Computed values

* orthorhombic Ag5BiSe4 (Immm, no. 71): r2SCAN shifted to the HSE06 gap refractive index at 589 nm (along a) 4.42, refractive index at 589 nm (along b) 4.27, refractive index at 589 nm (along c) 4.11
* tetragonal F2O2Te (P4/mmm, no. 123): r2SCAN+rVV10 shifted to the HSE06 gap refractive index at 589 nm (across c) 1.58, refractive index at 589 nm (along c) 1.50
* orthorhombic BaCa2N4W (Pbca, no. 61): r2SCAN shifted to the HSE06 gap refractive index at 589 nm (along a) 2.38, refractive index at 589 nm (along b) 2.42, refractive index at 589 nm (along c) 2.40
* triclinic Cl6CsCu (P-1, no. 2): r2SCAN+rVV10 shifted to the HSE06 gap refractive index at 589 nm (at 18° from b) 1.64, refractive index at 589 nm (at 50° from a) 2.14, refractive index at 589 nm (at 38° from c) 2.39
* SnH2I2 (C2/m): r2SCAN+rVV10 shifted to the HSE06 gap refractive index at 589 nm (at 47° from c) 2.23, refractive index at 589 nm (along b) 2.35, refractive index at 589 nm (at 25° from a) 2.53
* monoclinic SrAt2·2H2O (C2/c, no. 15): r2SCAN shifted to the HSE06 gap refractive index at 589 nm (at 34° from a) 2.10, refractive index at 589 nm (at 13° from c) 2.11, refractive index at 589 nm (along b) 2.13
* monoclinic Cu3SSe2TaTe (Cm, no. 8): r2SCAN shifted to the HSE06 gap refractive index at 589 nm (at 41° from a) 2.88, refractive index at 589 nm (along b) 2.93, refractive index at 589 nm (at 43° from c) 3.02
* C10H15As5Cu2FeI2 (P-1): r2SCAN+rVV10 shifted to the HSE06 gap refractive index at 589 nm (at 36° from b) 2.32, refractive index at 589 nm (at 3° from a) 2.49, refractive index at 589 nm (at 18° from c) 2.61
* C6H7N3OS (P-1): r2SCAN+rVV10 shifted to the HSE06 gap refractive index at 589 nm (at 18° from a) 1.67, refractive index at 589 nm (at 6° from b) 2.15, refractive index at 589 nm (at 39° from c) 2.34
* monoclinic LiNa3NiO6Se (C2, no. 5): r2SCAN+U shifted to the HSE06 gap refractive index at 589 nm (perpendicular to the ab plane) 1.79, refractive index at 589 nm (along b) 1.86, refractive index at 589 nm (along a) 1.86
* monoclinic Br8Fe2Ir (Cm, no. 8): r2SCAN+U+rVV10 shifted to the HSE06 gap refractive index at 589 nm (along b) 2.20, refractive index at 589 nm (at 39° from a) 2.38, refractive index at 589 nm (at 39° from c) 2.79
* Rb2NaCaBr5 (Cmc21): r2SCAN+rVV10 shifted to the HSE06 gap refractive index at 589 nm (along a) 1.72, refractive index at 589 nm (along b) 1.72, refractive index at 589 nm (along c) 1.71